Computed values

## Mg5Zn4O9 (C2/m)
r2SCAN results
hydrogenic donor ionization energy ED: 24.9 meV
orbit radius of a donor electron in the hydrogenic model: 19.3 Å
static relative permittivity εr screening a point charge: 14.8

## Zn2Sn2SbP3 (C2)
r²SCAN+rVV10 results
hydrogenic donor ionization energy ED: 5.4 meV
orbit radius of a donor electron in the hydrogenic model: 92.5 Å
static relative permittivity εr screening a point charge: 14.5